With PET-OMAD-S (machine-learned potential), we obtain for LaAuGa6 [P4/mmm, tetragonal] a volume of the unit cell of 155.0 Å³ and a number of formula units Z of 1. Calculations on Al3InP4 [P-43m, cubic] with GGA-PBEsol yield a volume of the unit cell (8 atoms) of 172.5 Å³. With r²SCAN, we obtain for RbHgNO3Cl2 [P63/mmc, hexagonal] a volume of the unit cell (16 atoms) of 328.9 Å³. Calculations on Ga2PAs [R-3m] with PET-OMat-S (machine-learned potential) yield a volume of the unit cell (hexagonal axes) of 544.3 Å³ and a number of formula units Z of 6. Calculations on Cs2HfS3 [Cmcm, orthorhombic] with HSE yield a volume of the unit cell of 815.8 Å³ and a number of formula units Z of 4. With r2SCAN+SOC, we obtain for SrCuGe [I41md] a volume of the unit cell (Z = 4) of 274.8 Å³ and a volume per atom of 22.90 Å³. Calculations on TiSn3S4Se4 [Pm, monoclinic] with r2SCAN+rVV10 yield a volume of the unit cell of 289.3 Å³ and a number of formula units Z of 1. Calculations on CsEuGeS4 [P21, monoclinic] with r2SCAN+rVV10 yield a volume of the unit cell (14 atoms) of 393.4 Å³. With r²SCAN, we obtain for La6Co13Sb [I4/mcm, tetragonal] a volume of the unit cell of 1516 Å³, a number of atoms in the cell of 80 and a volume per atom of 18.95 Å³. Calculations on La3CO2 [P-3m1, trigonal] with r2SCAN+rVV10 yield a volume of the unit cell of 110.6 Å³ and a number of formula units Z of 1. With r²SCAN, we obtain for Cu2Pd5 [C2/m] a volume of the unit cell of 197.2 Å³ and a number of atoms in the cell of 14. With LDA, we obtain for CdZnSSe [P3m1, trigonal] a volume of the unit cell of 90.46 Å³ and a number of atoms in the cell of 4.